Simulation summary

Crystal & Space group & Theory & Valence spin splitting [meV] & Valence spin splitting coefficient α [eV Å] & Conduction spin splitting [meV] & Conduction spin splitting coefficient α [eV Å] \\
\hline
SrLi$_{2}$Br$_{4}$ & C2/m & r²SCAN+SOC & 0.00 & 0.00 & 0.00 & 0.00 \\